* Rb2NaNiCl6 [P-3m1]: HSE06 theoretical energy gap for one spin direction 3.91 eV